First-principles data

## monoclinic LuYO$_{3}$ (C2), (110) slab, Lu$_{3}$O$_{3}$-terminated, with YO$_{3}$ beneath, from the bulk band edges
HSE06 results
surface EA: 0.40 eV

## tetragonal Zr$_{2}$InSb$_{2}$ (P4/mbm)
r2SCAN results
absorption cross section per particle volume (C$_{abs}$/V) for a small sphere immersed in water, 400 to 700 nm: 11 μm²/μm³
absorption cross section per particle volume (C$_{abs}$/V) for a small sphere immersed in water, 700 to 1350 nm: 4.6 μm²/μm³

## Sr2BN2F (Pnma)
r2SCAN+U, at the ground state's structure results
estimated E$_{C}$ − E_5d(Ce³⁺): 0.38 eV

## cubic K$_{2}$HfWO$_{6}$ (Fm$\bar{3}$m)
PBEsol results
average high-frequency dielectric constant: 5.347
directionally averaged lattice thermal conductivity κ$_{L}$ at 300 K: 11.04 W/m-K
isotopically pure lattice thermal conductivity κ$_{pure}$ at 300 K, averaged over x, y and z: 11.15 W/m-K
static refractive index n(0) averaged over directions: 2.312
linear birefringence (e-ray index minus o-ray index): 0.000

## trigonal GeSn$_{11}$ (P31m), under +1.5% shear between [0001] and [1$\bar{1}$00]
r2SCAN results
D(E) averaged from about 0.4 eV below to about 0.4 eV above E$_{F}$: 0.059 states/eV per atom
energy relative to the unstrained structure: 0.510 meV per atom
stress in shear: 0.318 GPa

## TaPt6Sn (P4/mmm), on the lattice of TaPt6Ga
optB88-vdW results
D(E) averaged from about 0.2 eV below to about 0.2 eV above E$_{F}$: 0.553 states/eV per atom

## trigonal Li$_{3}$MoCl$_{6}$ (P$\bar{3}$1c)
r2SCAN+U results
net magnetization: 0.30 μ_B/atom

## orthorhombic ZnO (Pnma)
HSE06 results
theoretical band gap: 2.58 eV
experiment: ZnO (P63mc): band gap = 3.37 eV (300 K)